vdW-DF-cx run on Hf2InC MAX phase (P63/mmc) finished: longitudinal wave velocity vl = 4.86 km/s, transverse sound velocity vt = 2.92 km/s, Debye temperature = 372 K; vs experiment: Debye temperature 330 K (211 MAX phase, calorimetric)